DFT results

PBEsol+D3(BJ) run on LiBeP (P4/nmm), -0.75% uniaxial strain along [001] finished: average electron effective mass = 0.32 m_e
r2SCAN with spin–orbit coupling run on t-sodium thiophosphate, electron carriers finished: Seebeck coefficient at 600 K and a carrier concentration of 1e+18 cm⁻³ = -524 uV/K, Seebeck coefficient at 600 K and a carrier concentration of 1e+19 cm⁻³ = -328 uV/K, Seebeck coefficient at 600 K and a carrier concentration of 1e+20 cm⁻³ = -148 uV/K, Seebeck coefficient at 600 K and a carrier concentration of 1e+21 cm⁻³ = -46 uV/K
r2SCAN run on CuLaSi (P6_3/mmc) finished: (1/ρ)(dρ/dT) at room temperature = 0.36 % per K, resistivity ρ at T = 77 K = 7.8 uOhm cm, 8 nm wire resistivity at room temperature along the best of three axes = 68 uOhm cm, current-weighted electron mean free path at room temperature = 9.1 nm, Drude scattering time τ at room temperature = 18 fs, Wiedemann–Franz electronic thermal conductivity at room temperature = 15 W/(m·K)
r2SCAN+rVV10 run on SnSbTe3 (P2_1/m) finished: compression modulus = 34 GPa
HSE06 run on CaSrBa2S4 (P-1) finished: calculated VBM–CBM gap = 3.15 eV
PBE+U run on FePS3 (C2/m) finished: calculated VBM–CBM gap = 2.10 eV
r2SCAN+rVV10 run on IrMgBr6 (C2/m) finished: nearest-neighbour bond length d(Ir–Br) = 2.46 Å, nearest-neighbour bond length d(Mg–Br) = 2.63 Å
r2SCAN run on Ta2Sc4C5 (P-3m1) finished: enthalpy of formation = -0.72 eV atom⁻¹
r2SCAN with spin–orbit coupling run on Ti6Mn5Ir (Immm) finished: spin magnetization = 0.23 T
r2SCAN run on Cu2ZnSnS4 (I-4) finished: C11 = 102 GPa, C12 = 64.0 GPa, C13 = 64.7 GPa, C33 = 104 GPa, C44 = 45.0 GPa, C66 = 44.4 GPa
r2SCAN run on Ga2PtSrSi (Imm2) finished: imaginary part of the interband dielectric function at 3 eV = 14, imaginary part of the interband dielectric function at 5 eV = 5.9
r2SCAN run on BaEu4Cd (P4/mmm), on the lattice of BaEu4Y (remark: doubtful: it relaxed to a cell whose proportions differ from the given one's by over 8%) finished: lowest zone-center optical phonon frequency (negative if imaginary) = 29.67 cm⁻¹
HSE12s run on WSnS2Te2 (Cm), sheet, 2 layers finished: near-Fermi-level density of states (DOS, window half-width ≈ 0.2 eV) = 0.301 states/eV per atom
r2SCAN+rVV10 run on KYZnSe3 (Cmcm) finished: ΔE_hull = 19 meV per atom, cohesive energy = 4.14 eV atom⁻¹, mass density = 4.45 g/cm^3
r2SCAN run on ZrCs2Ge3O9 (P6_3/m) finished: calculated direct gap E_g^dir = 4.68 eV
r2SCAN run on RuCaO4(110) surface (P-1) finished: surface energy γ = 0.56 J m⁻²
r2SCAN run on RhPdAs (P4/nmm) (remark: metallic, and in good metals electrons carry most of the heat) finished: κ_e at room temperature (Wiedemann–Franz, PBEsol) = 29 W/(m·K), Pugh's ductility index (B/G) = 3.85, longitudinal acoustic velocity = 4.70 km/s, speed of sound (transverse waves) = 2.07 km/s, average acoustic velocity = 2.33 km/s, Debye temperature T_D = 278 K, theoretical minimum κ_L = 0.79 W/(m·K)
r2SCAN+U run on CuAgF4 (I4/mcm) finished: real relative permittivity (n² − k²) at 633 nm = 1.8, optical dielectric constant (imaginary part, 633 nm) = 0.32
r2SCAN+rVV10 run on C18H36B20Cu2 (P-1) finished: hole mass m_h at 3 degrees from [111] = 5.5 m_e, hole mass m_h at 18 degrees from [1−10] = 46 m_e
PBEsol run on triiron tetraselenide (Fd-3m), at 5 GPa (remark: doubtful) finished: lowest zone-center optical phonon frequency (negative if imaginary) = -71.15 cm⁻¹
r2SCAN run on MgAg6Al2 (C2/c) finished: electron occupation of the 4d subshell per silver atom = 9.8, band center ε_4d − E_F of occupied Ag states = -5.52 eV, electron occupation of the 3p subshell per aluminum atom = 2.7, band center ε_3p − E_F of occupied Al states = -3.68 eV
r2SCAN run on InPt4Eu(100) surface (F-43m), outermost layer half a plane of Eu, subsurface 2 Pt finished: WF = 3.35 eV
r2SCAN run on NiSr2N2 (I4/mmm) finished: mean vibrational wavenumber of the Sr sublattice = 133 cm⁻¹, mean vibrational wavenumber of the Ni sublattice = 214 cm⁻¹, mean vibrational wavenumber of the N sublattice = 412 cm⁻¹
HSE06 run on C4H9NO3 (P2_12_12_1) finished: calculated VBM–CBM gap = 6.95 eV
r2SCAN+U run on PuPdNiO6 (P-31c) finished: ⟨V_Bader⟩(Ni) = 9.0 Å³, ⟨V_Bader⟩(Pd) = 10.9 Å³, ⟨V_Bader⟩(Pu) = 13.7 Å³, ⟨V_Bader⟩(O) = 11.7 Å³
r2SCAN run on Sn2ZnNi8 (Immm) finished: DOS at E_F with SOC = 0.86 per eV per atom
r2SCAN run on Sn3W(PO4)6 (R3) finished: C15 = -1.4 GPa
r2SCAN run on Zn2Au5Sr (Immm) finished: DOS at E_F with SOC = 0.35 per eV per atom
r2SCAN run on PdMoTi6 (I4/mmm) finished: cell volume per atom = 16.4 Å³ per atom
r2SCAN run on RhAg2F5 (Cmcm) finished: nearest-neighbour bond length d(Rh–F) = 1.96 Å, nearest-neighbour bond length d(Ag–F) = 2.29 Å
HSE06 run on Hf2CTe (R-3m) (remark: doubtful: it includes the strain energy of another functional's geometry) finished: enthalpy of formation = -0.89 eV atom⁻¹
r2SCAN run on IrNaCs3O4 (C2/c), recoil-free γ-ray resonance absorption by iridium-193 finished: Ir IS vs. Ir metal = 1.78 mm/s